Crystal  Symmetry  Case  Method  Result
Sr0.892Ca0.108O  Fm-3m  random alloy  r2SCAN  volume 16.8 Å^3/atom
AmCe3O16V4  P-4m2  -  r²SCAN+U  closest V–O contact distance 1.71 Å; closest Am–O contact distance 2.42 Å; closest Ce–O contact distance 2.42 Å